crystal; symmetry; functional; result
Bi2Rh2O7 (bismuth rhodium oxide); Fd-3m, #227; r2SCAN meta-GGA; "plasma frequency 2.26 eV; √⟨v_F²⟩ 2.28 ×10⁵ m/s; product of electrical resistivity ρ and carrier mean free path λ 23.5 ×10⁻¹⁶ Ω m²; spin polarization P of the electric current 4 %"
Y-Zr-Au compound YZrAu6; Pmm2, #25; r2SCAN meta-GGA; "plasma frequency 4.01 eV; √⟨v_F²⟩ 5.38 ×10⁵ m/s; product of electrical resistivity ρ and carrier mean free path λ 18.1 ×10⁻¹⁶ Ω m²; min. plasma freq. 3.56 eV; plasma frequency along the direction where it is highest 4.60 eV; product of bulk resistivity and mean free path (ρ0λ) along the optimal axis 14.2 ×10⁻¹⁶ Ω m²"
ordered Cu3Ga0.5Al1.5; P21/m, #11; r2SCAN meta-GGA; "plasma frequency 6.61 eV; √⟨v_F²⟩ 9.76 ×10⁵ m/s; product of electrical resistivity ρ and carrier mean free path λ 11.3 ×10⁻¹⁶ Ω m²; min. plasma freq. 6.26 eV; plasma frequency along the direction where it is highest 7.02 eV; product of bulk resistivity and mean free path (ρ0λ) along the optimal axis 10.1 ×10⁻¹⁶ Ω m²"
CaSn2Ge (calcium tin germanide); P4/mmm, #123; r2SCAN meta-GGA; "plasma frequency 5.57 eV; √⟨v_F²⟩ 9.56 ×10⁵ m/s; product of electrical resistivity ρ and carrier mean free path λ 16.4 ×10⁻¹⁶ Ω m²; min. plasma freq. 5.37 eV; plasma frequency along the direction where it is highest 5.67 eV; product of bulk resistivity and mean free path (ρ0λ) along the optimal axis 16.4 ×10⁻¹⁶ Ω m²"